DFT results

| compound | symmetry | system | theory | remark | result |
|---|---|---|---|---|---|
| CuZn₃Zr₂ | P6₃/mmc, #194 | - | r²SCAN | - | free-carrier plasma frequency 3.69 eV; root-mean-square Fermi velocity 4.35 ×10⁵ m/s; ρ_0 × λ 16.8 ×10⁻¹⁶ Ω m²; lowest Drude plasma frequency 3.02 eV; Drude plasma energy (maximum over directions) 3.98 eV; ρ_0λ along the best axis 14.4 ×10⁻¹⁶ Ω m² |
| BaZrO₃(110) grown on NiAl(110) | - | - | r²SCAN+rVV10 | it rests on a soft mode; this method missed its lab check | film k-value (static, out-of-plane) 48.6 |
| AuBa₃Rh | P2₁/m, #11 | - | r²SCAN | - | Ba 5p electron count per atom (filled states) 6.0; normalized first moment of the occupied Ba 5p projected density of states about E_F -14.28 eV; Rh 4d electron count per atom (filled states) 8.7; normalized first moment of the occupied Rh 4d projected density of states about E_F -2.00 eV; Au 5d electron count per atom (filled states) 9.9; normalized first moment of the occupied Au 5d projected density of states about E_F -4.59 eV |
| In₂S₃ | Imm2, #44 | uniaxial [100] strain of +2%, laterally clamped | SevenNet-l3i5 (machine-learned potential) | - | energy difference ΔE with respect to the unstrained lattice 1.975 meV per atom; uniaxial stress (tension positive) 1.113 GPa |
| Ag₂SnTe₃ | C2/m, #12 | - | r²SCAN+rVV10 | - | bulk elastic modulus 60 GPa |
| FH₃Si | P2₁/c, #14 | - | r²SCAN+D3(BJ) | doubtful | hole eff. mass (directional harmonic avg.) 2.429 m_e |
| AlO₄Ru | P2₁/c, #14 | - | r²SCAN | - | elastic constant C44 168 GPa; elastic constant C55 130 GPa; elastic constant C66 184 GPa; elastic constant C15 55.9 GPa; elastic constant C25 -33.7 GPa; elastic constant C35 36.4 GPa |
| CInTaTi | P-6m2, #187 | - | r²SCAN | - | phonon-limited basal-plane resistivity at 300 K 22.40 uOhm cm; phonon-limited electrical resistivity ρ_c at 300 K 47.07 uOhm cm; λ_ep 0.259; electron mean free path at 300 K 9.838 nm |
| B₄LaRu₄ | P4₂/n, #86 | neutral La monovacancy, La-rich regime | r²SCAN | - | energy of formation with atoms fixed at their unrelaxed positions 5.72 eV; net moment change 0.0 μB |
| Ba₂LaO₆Ta | R-3, #148 | biaxially strained by +1.2% in the (10-10) plane | r²SCAN | without LO-TO splitting | ω_max(Γ) 776 cm^-1 |
| LaPdAg | Pmma | - | r²SCAN | - | 400–700 nm absorption cross section per volume of a sphere in water in the small-particle limit 21 μm²/μm³; 700–1350 nm absorption cross section per volume of a sphere in water in the small-particle limit 7.1 μm²/μm³ |
| PbMoO3(SeO3) | P-1 | - | r²SCAN shifted to the HSE06 gap | - | threshold energy for direct absorption of 1 per micrometer 3.31 eV; theoretical offset of the absorption onset above the band gap 0.18 eV; threshold energy for direct absorption of 10 per micrometer 3.78 eV; direct optical absorption coefficient α at λ = 589 nm 0.00 per μm; limiting efficiency of a 0.5-micrometre-thick solar cell based on the direct absorption spectrum 2.0 % |